{"formula": "ZrCuAl₂", "sg": "No. 63", "xc": "LDA (VWN)", "calculated bandgap energy [eV]": 0.0}